DFT results

Crystal, Space group, Theory, Result
Eu2YGe3Si2, No. 43, PBE+U, volume of the conventional unit cell 1511 Å³; number of atoms in the cell 64; volume per atom 23.61 Å³
delafossite-type CuTaN2, -, MACE-MPA-0+D3(BJ) (machine-learned potential), "unit-cell volume (hexagonal axes, Z = 3) 149.6 Å³"